Computed values

r2SCAN+rVV10 predicts that SrTe₃ in P4̄2₁m has a dNN(Te–Te) of 2.82 Å and a Sr–Te nearest-neighbor distance of 3.52 Å.

DFT (r2SCAN) gives Sc₃AlO₆ in Cmc2₁ an Al–O nearest-neighbor distance of 1.75 Å and a Sc–O nearest-neighbor distance of 2.04 Å.